{"formula": "intermetallic HfMn", "sg": "Fd-3m", "xc": "r2SCAN meta-GGA", "volume of the conventional unit cell [Å³]": 1686, "number of atoms in the cell": 96}
{"formula": "LaMoN3 (lanthanum molybdenum nitride)", "sg": "R3c", "xc": "r2SCAN meta-GGA", "volume of the conventional unit cell (hexagonal axes) [Å³]": 393.9, "number of formula units Z": 6}